First-principles data

r²SCAN run on Tb₂Ir₃Si₅ [#72] finished: enthalpy of formation = -1.06 eV per atom
r²SCAN run on NiMn₂Cr₂O₈ [#2] finished: enthalpy of formation = -2.01 eV per atom
GGA-PBEsol run on Ta6SnSb [Pm-3] finished: enthalpy of formation = -0.12 eV per atom
r2SCAN+rVV10 run on CsMnAs [#129] finished: enthalpy of formation = -0.68 eV per atom
r²SCAN run on Lu2HfRe5Al [C2/m] finished: enthalpy of formation = -0.41 eV per atom
GGA-PBE run on ordered SrHf₀.₅Ti₀.₅O₃ [#87] finished: enthalpy of formation = -3.22 eV per atom
PET-OMAD-S (machine-learned potential) run on ordered MoAs₀.₅P₀.₅ [#187] finished: enthalpy of formation = -0.53 eV per atom
r2SCAN+rVV10 run on KTaTe₃ [#194] finished: enthalpy of formation = -0.64 eV per atom
r2SCAN+rVV10 run on GeH₂I₂ [#42] finished: enthalpy of formation = -0.12 eV per atom
r²SCAN run on MnPd₃N [#221] finished: enthalpy of formation = 0.02 eV per atom
r²SCAN run on Y₂NbRu₃ [#194] finished: enthalpy of formation = -0.37 eV per atom
GGA-PBE run on SmLuO₃ [#11] finished: enthalpy of formation = -3.39 eV per atom
r²SCAN run on LiBeNbO3 [P3m1], no spin finished: enthalpy of formation = -2.63 eV per atom
r²SCAN run on CsZnBr₃ [#160] finished: enthalpy of formation = -1.44 eV per atom
r²SCAN run on beta-mercuric iodate finished: enthalpy of formation = -0.32 eV per atom
r²SCAN run on SrZnAlSi₂ [#156] (remark: doubtful: it includes the strain energy of another functional's geometry) finished: enthalpy of formation = -0.24 eV per atom